With r²SCAN+rVV10, we obtain for HgRb$_{2}$S$_{2}$ (#57) an energy above the convex hull of 15 meV per atom, an energy of cohesion of 2.71 eV/atom, a ρ$_{calc}$ of 4.35 g cm⁻³ and a formation energy E$_{f}$ calculated with spin–orbit coupling (SOC) of -1.004 eV/atom.

With r2SCAN meta-GGA, we obtain for AuCuSn$_{3}$ (#2) an electronic density of states N(E$_{F}$) with SO coupling of 0.42 per eV per atom.

With r2SCAN meta-GGA, we obtain for the (10$\bar{1}$3) facet of Fe$_{3}$SiZr$_{2}$ (#194) a surface energy γ of 2.37 J/m².

Calculations on TaCoSi (Pnma) with r2SCAN meta-GGA yield an imaginary dielectric function ε$_{2}$ (interband only) at 3 eV of 17 and an imaginary dielectric function ε$_{2}$ (interband only) at 5 eV of 9.3.

With TPSS, we obtain for Pb5S2SeTe2 (R-3m) a hole conductivity effective mass (directional harmonic mean) of 0.147 mₑ.

With HSE06 hybrid DFT, we obtain for a hydrogen substitutional on oxygen in amorphous O$_{0.6}$Al$_{0.4}$ (remark: this method missed its lab check; a learned potential made the glass) a site-to-site standard deviation of the vertical transition level (0 → +1) relative to the valence band maximum of 0.66 eV and a site-to-site standard deviation of the vertical transition level (-1 → 0) relative to the valence band maximum of 0.28 eV.

With r²SCAN+U, we obtain for FeGe$_{2}$NaO$_{6}$ (#15) an effective electron mass at 21° to the [101] direction of 21 mₑ.

Calculations on As$_{2}$Fe$_{3}$HfTi (#160) (superlattice with 2/2 periodicity) with HSE06 hybrid DFT yield a heat of formation of -0.10 eV/atom.

Calculations on Br$_{2}$HPr (#160) with HSE06 hybrid DFT (remark: 4f levels left out) yield a calculated smallest valence-to-conduction band separation at the same k-point of 4.62 eV.

Calculations on BiInK$_{2}$S$_{4}$ (#10) with r²SCAN+rVV10 yield a per-atom electron population of the occupied K(3p) states of 6.0, an occupied K 3p band center relative to the valence band maximum of -13.34 eV, a per-atom electron population of the occupied Bi(6s) states of 2.0, an occupied Bi 6s band center relative to the valence band maximum of -9.44 eV, a per-atom electron population of the occupied Bi(6p) states of 2.1 and a per-atom electron population of the occupied In(5s) states of 0.9.

Calculations on B$_{2}$PdPt$_{6}$Sr$_{3}$ (#166) with r2SCAN meta-GGA yield an average volume per atom of 17.5 Å³/atom.

With r²SCAN + SOC, we obtain for holes in SiAsSe3 (R-3) a Seebeck coefficient α for a doping density of 1e+18/cm³ at 600 K of 583 μV/K, a Seebeck coefficient α for a doping density of 1e+19/cm³ at 600 K of 385 μV/K, a Seebeck coefficient α for a doping density of 1e+20/cm³ at 600 K of 191 μV/K and a Seebeck coefficient α for a doping density of 1e+21/cm³ at 600 K of 53 μV/K.

Calculations on Ag$_{6}$AuMg$_{5}$ (#71) with r2SCAN meta-GGA yield a spectral position of the reflectivity minimum of 540 nm and a reflectance at the dip minimum of 64 %.

With r2SCAN meta-GGA, we obtain for GaSn$_{3}$Zr$_{5}$ (#193) a F$_{vib}$ including zero-point energy at 50 K of 28 meV per atom, a F$_{vib}$ including zero-point energy at 100 K of 24 meV per atom, a F$_{vib}$ including zero-point energy at 200 K of 4 meV per atom, a F$_{vib}$ including zero-point energy at 298 K of -28 meV per atom, a F$_{vib}$ including zero-point energy at 600 K of -167 meV per atom and a F$_{vib}$ including zero-point energy at 1000 K of -411 meV per atom.

Calculations on K2In2IBr5 (P1) with r²SCAN+D3(BJ) yield a heat of formation of -1.46 eV/atom.

With r2SCAN meta-GGA, we obtain for Ca$_{6}$O$_{8}$Zr (#225) a ∂E$_{g}$/∂p of 0.3 meV/GPa, a calculated volume deformation potential of the band gap a$_{V}$ of -0.04 eV, a calculated logarithmic volume derivative of the minimum direct bandgap of -0.04 eV and a K of 108 GPa.